Formula; Space group; Theory; Result
EuRu2P2; I4/mmm; r2SCAN meta-GGA; volume of the conventional unit cell (Z = 2) 174.5 Å³
CoZr₅; Cmmm; PET-OMat-S (machine-learned potential); volume of the unit cell (12 atoms) 250.6 Å³
SrMgGe; Pnma; DFT-LDA; "unit cell volume 290.7 Å³; number of formula units Z 4; volume per atom 24.22 Å³"
Ta₄BC; I422; DFT (PBEsol); cell volume (Z = 2) 156.5 Å³
SrLaFe2O6; P4/mmm; MACE-MPA-0 (machine-learned potential); "unit cell volume 122.1 Å³; number of atoms in the cell 10; volume per atom 12.21 Å³"
BiIn₅S₉; Cm; rev-vdW-DF2; unit cell volume (30 atoms) 698.6 Å³
chalcopyrite GaCuS₂; I-42d; DFT-LDA; "cell volume V 283.2 Å³; number of formula units Z 4"
TiPbO₃; P2₁/m; MACE-MPA-0 (machine-learned potential); "unit cell volume (10 atoms) 165.8 Å³; volume per atom 16.58 Å³"
alpha-SnSe; -; rev-vdW-DF2; unit cell volume (8 atoms) 217.8 Å³
TiAu3Zn3; R-3; DFT (PBEsol); "unit-cell volume (hexagonal axes, Z = 6) 690.9 Å³; volume per atom 16.45 Å³"
GaB2Sb3; P3m1; r2SCAN meta-GGA; "unit cell volume (6 atoms) 128.5 Å³; volume per atom 21.42 Å³"
SnSc₃B₄; Pmmm; DFT (PBE); volume of the conventional unit cell (Z = 1) 102.6 Å³